{"compound": "orthorhombic ScVBO4", "space_group": "Pnma, orthorhombic", "method": "r2SCAN", "net moment per formula unit [μB]": 0.00}
{"compound": "cubic Cs2KBi", "space_group": "F-43m, cubic", "method": "r2SCAN", "net moment per formula unit [μB]": 0.00}
{"compound": "monoclinic Sc2VTe5", "space_group": "C2/c, monoclinic", "method": "r²SCAN+rVV10", "net moment per formula unit [μB]": 0.00}
{"compound": "tetragonal LiTi2O3", "space_group": "P4/mmm, tetragonal", "method": "r2SCAN", "remark": "the magnetic order is undecided", "net moment per formula unit [μB]": 0.2}
{"compound": "Cr2Co8In5Ga", "space_group": "I4/mmm", "method": "mBEEF", "remark": "another spin order may be lower", "net moment per formula unit [μB]": 11.14}
{"compound": "sulvanite Cu3NbSe4", "method": "HSE06", "net moment per formula unit [μB]": 0.00}
{"compound": "SmLa2O4Br", "space_group": "P4/mmm", "method": "PBEsol+SOC", "remark": "another spin order may be lower", "net moment per formula unit [μB]": 4.96}
{"compound": "rhombohedral AuRuC2O6", "space_group": "R-3, rhombohedral", "method": "r2SCAN", "remark": "another spin order may be lower", "net moment per formula unit [μB]": 1.02}
{"compound": "tetragonal FePd15Cu4", "space_group": "P4/mmm, tetragonal", "method": "r2SCAN", "net moment per formula unit [μB]": 0.00}
{"compound": "orthorhombic Zr2Zn3Al", "space_group": "Pmm2, orthorhombic", "method": "r2SCAN", "net moment per formula unit [μB]": 0.00}
{"compound": "trigonal Tl6MnGe2F18", "space_group": "P-3m1, trigonal", "method": "PBE+U", "remark": "another spin order may be lower", "net moment per formula unit [μB]": 3.00}
{"compound": "defect chalcopyrite ZnAl2Te4", "method": "r2SCAN", "net moment per formula unit [μB]": 0.00}
{"compound": "cubic NbFeCoZn", "space_group": "F-43m, cubic", "method": "r2SCAN", "net moment per formula unit [μB]": 0.00}
{"compound": "rhombohedral MnSnF6", "space_group": "R-3, rhombohedral", "method": "r²SCAN+rVV10", "net moment per formula unit [μB]": 0.00}
{"compound": "monoclinic K4Ni2O5", "space_group": "P21/c, monoclinic", "method": "PBE+U", "net moment per formula unit [μB]": 0.00}
{"compound": "monoclinic LaMgB5O10", "space_group": "P21/c, monoclinic", "method": "r2SCAN", "net moment per formula unit [μB]": 0.00}